formula  space group  theory  result
YAsP4  P21/m  r²SCAN+rVV10  unit cell volume (Z = 2) 250.1 Å³; volume per atom 20.84 Å³
NaAg3Br3I  P4/mmm  PBE0  unit cell volume 211.8 Å³; number of formula units Z 1; volume per atom 26.47 Å³
Cs3Bi (cesium bismuthide)  Fm-3m  PET-OMat-S (machine-learned potential)  unit cell volume (16 atoms) 864.2 Å³; volume per atom 54.01 Å³
AlSn  R-3m  GGA-PBE  unit cell volume (hexagonal axes, 6 atoms) 138.4 Å³
AlInN2  P-4m2  GGA-PBE  unit cell volume 52.83 Å³; number of formula units Z 1; volume per atom 13.21 Å³
La3Au3AlGa5  Cm  r2SCAN meta-GGA  unit cell volume (24 atoms) 534.6 Å³
Ni4BSi  P4/mmm  HSE06 hybrid DFT  unit cell volume 63.62 Å³; number of formula units Z 1; volume per atom 10.60 Å³
AlSiCN  P3m1  HSE06 hybrid DFT  unit cell volume 41.40 Å³; number of formula units Z 1; volume per atom 10.35 Å³
Sr2LaRhO6  P21/c  r2SCAN meta-GGA  unit cell volume (Z = 2) 292.2 Å³
MgIn2P2  P63/mmc  PET-OMAD-S (machine-learned potential)  unit cell volume 224.6 Å³; number of formula units Z 2
V2GaC  R-3m  r2SCAN meta-GGA  unit cell volume (hexagonal axes) 143.4 Å³; number of atoms in the cell 12
δ-yttrium dihydride  -  revPBE  unit cell volume (Z = 4) 143.5 Å³; volume per atom 11.96 Å³